DFT results

tetragonal CaPSY in P4/mmm by DFT-PBEsol -> unit cell volume 88.46 Å³, number of formula units Z 1
SrTiF6 in R-3 by DFT-r2SCAN -> unit cell volume (hexagonal axes) 303.8 Å³, number of atoms in the cell 24
rhombohedral BaGePd2 in R-3m by optB88-vdW -> unit cell volume (hexagonal axes) 291.8 Å³, number of formula units Z 3, volume per atom 24.31 Å³
hexagonal Si in P6122 by DFT-r2SCAN -> unit cell volume (6 atoms) 131.3 Å³, volume per atom 21.89 Å³
hexagonal O3Sc2 in P63/mmc by BLYP -> unit cell volume 128.6 Å³, number of atoms in the cell 10, volume per atom 12.86 Å³
orthorhombic Ge3Si5 in Amm2 by CHGNet 0.3.0 (machine-learned potential) -> unit cell volume 345.6 Å³, number of formula units Z 2
zinc-blende CdS in F-43m by CHGNet 0.3.0+D3(BJ) (machine-learned potential) -> unit cell volume 202.5 Å³, number of formula units Z 4
orthorhombic Cr3Fe2Mo in Amm2 by MACE-MPA-0 (machine-learned potential) -> unit cell volume (Z = 2) 149.9 Å³
cubic CoRhTaZn in F-43m by DFT-r2SCAN -> unit cell volume 221.8 Å³, number of formula units Z 4, volume per atom 13.86 Å³
TiMn2Fe5 in I4/mmm by DFT-PBEsol (remark: doubtful: it relaxed to a cell whose proportions differ from the given one's by over 8%) -> unit cell volume (Z = 2) 175.1 Å³
rhombohedral Al3Cu4FeO8 in R-3m by r2SCAN+U -> unit cell volume (hexagonal axes) 495.4 Å³, number of atoms in the cell 48, volume per atom 10.32 Å³
LaPtSn2Si in I4mm by OFR2 -> unit cell volume (10 atoms) 225.5 Å³
InTiAl2Sb4 in I-4 by DFT-r2SCAN -> unit cell volume (Z = 2) 504.7 Å³
WZ AsIn by PET-OMat-S (machine-learned potential) -> unit cell volume (4 atoms) 118.8 Å³
monoclinic BrCs2N2 in C2/m by r2SCAN+rVV10 -> unit cell volume (Z = 2) 338.4 Å³
hexagonal HLaS in P-6m2 by DFT (LDA) -> unit cell volume (Z = 1) 51.80 Å³
tetragonal Cu4Rh3 in I4/mmm by DFT-PBEsol -> unit cell volume (14 atoms) 173.3 Å³
hexagonal AlC2InZr4 in P-6m2 by HSEsol -> unit cell volume 139.2 Å³, number of atoms in the cell 8
ZrNb2IrSi4 in Pm by DFT-PBEsol -> unit cell volume (Z = 1) 122.0 Å³, volume per atom 15.25 Å³
tetragonal AgK5O2Po in P4/mmm by DFT-PBEsol -> unit cell volume 268.8 Å³, number of atoms in the cell 9
tetragonal CoFeMnNi in I-4m2 by DFT-PBEsol -> unit cell volume (8 atoms) 82.86 Å³, volume per atom 10.36 Å³
rhombohedral Cu2NaSi in R-3m by DFT-r2SCAN -> unit cell volume (hexagonal axes) 221.2 Å³, number of formula units Z 3, volume per atom 18.43 Å³
tetragonal Ag2Sc in I4/mmm by DFT-PBE -> unit cell volume 114.1 Å³, number of formula units Z 2
Pb2FeNbO6 in Fm-3m by MS2 (remark: not the ground state; doubtful) -> unit cell volume (40 atoms) 480.1 Å³, volume per atom 12.00 Å³
rhombohedral AmAs2Li4 in R-3m by DFT-r2SCAN -> unit cell volume (hexagonal axes) 384.1 Å³, number of atoms in the cell 21, volume per atom 18.29 Å³
hexagonal Ni4PtTi in P6/mmm by DFT-r2SCAN -> unit cell volume 72.42 Å³, number of atoms in the cell 6, volume per atom 12.07 Å³
cubic IrLiSnZr in F-43m by DFT-HSE06 -> unit cell volume 266.3 Å³, number of formula units Z 4, volume per atom 16.64 Å³
tetragonal GdO4V2 in I41/amd by DFT-r2SCAN -> unit cell volume (Z = 4) 320.0 Å³, volume per atom 11.43 Å³
Cu2Co3O4 in R-3m by r2SCAN+U -> unit cell volume (hexagonal axes) 298.6 Å³, number of formula units Z 3
TaMo2 in P4/mmm by r2SCAN+SOC -> unit cell volume 97.76 Å³, number of atoms in the cell 6
tetragonal CsSi in I41/a by r2SCAN+rVV10 -> unit cell volume (32 atoms) 1351 Å³, volume per atom 42.21 Å³
ScCl3 in R-3 by DFT-HSE06 -> unit cell volume (hexagonal axes) 732.5 Å³, number of formula units Z 6